CuAgBaF6 (C2) was studied in r2SCAN with spin–orbit coupling, where its silver orbital moment m_orb for the [1 0 0.61] spin direction equals 0.090 μ_B, its copper orbital moment m_orb for the [1 0 0.61] spin direction equals 0.044 μ_B, its silver orbital moment m_orb for the [−0.58 0 1] spin direction equals 0.040 μ_B and its copper orbital moment m_orb for the [−0.58 0 1] spin direction equals 0.089 μ_B.

FrCoO2 (Cmcm) was studied in r2SCAN with spin–orbit coupling, where its μ_orb of Co (spins ∥ b) equals 0.088 μ_B and its orbital magnetic moment of cobalt with spins along c equals 0.091 μ_B.

Within r2SCAN with spin–orbit coupling, HfMnPd14 (P4/mmm) is found to have an orbital magnetic moment of hafnium with spins along c of -0.002 μ_B and a μ_orb of Hf (spins ∥ a) of -0.002 μ_B.

Within r2SCAN with spin–orbit coupling, RhAuSr2O6 (C2/m) is found to have a μ_orb of Rh (spins ∥ b) of 0.054 μ_B.